DFT results

Formula	Space group	Functional	Remark	Result
LiCa3Fe12Ti16O48	Cm	r²SCAN+U	-	conventional cell volume (Z = 2) 1669 Å³
Ba2CaZn6	P6/mmm	r2SCAN	-	conventional cell volume (9 atoms) 236.4 Å³; volume per atom 26.27 Å³
La4SeS3Cl4	Pm	HISS+SOC	-	conventional cell volume (12 atoms) 288.7 Å³
Na2NiH5	P4/nmm	r2SCAN	-	conventional cell volume 173.6 Å³; number of formula units Z 2
NiPO4	Cmcm	r²SCAN+U	-	conventional cell volume (24 atoms) 252.7 Å³
Hf2ZrNbO8	R3m	MACE-MPA-0 (machine-learned potential)	-	conventional cell volume (hexagonal axes) 393.8 Å³; number of atoms in the cell 36; volume per atom 10.94 Å³
BaTa2Se6	P-31m	r²SCAN+rVV10	-	conventional cell volume (Z = 1) 265.1 Å³; volume per atom 29.46 Å³
LiAlO2	P63/mmc	HSE06	-	conventional cell volume (Z = 2) 77.34 Å³; volume per atom 9.667 Å³
Au3Sn2Sb2	P-1	r2SCAN	-	conventional cell volume (7 atoms) 170.9 Å³
V3Mn	Cmmm	SevenNet-0 (machine-learned potential)	doubtful: it relaxed to a cell whose proportions differ from the given one's by over 8%	conventional cell volume 100.2 Å³; number of atoms in the cell 8
In4Al	I4/m	r²SCAN+rVV10	-	conventional cell volume 240.5 Å³; number of atoms in the cell 10; volume per atom 24.05 Å³
RuTcCl6	P-31m	r²SCAN+rVV10	-	conventional cell volume 185.5 Å³; number of formula units Z 1